{"formula": "AgCuHgGeTe₄", "sg": "No. 82", "case": "H in an interstitial position (Hᵢ)", "xc": "r2SCAN, against HSE06's band edges", "formation energy of H_i⁺ at the VBM [eV]": 1.30}